[r2SCAN+rVV10] La₃Te₂S₂ (C2/m, no. 12): color coordinate L* = 48, a* = 6, b* = -14, CIELAB chroma C* = 15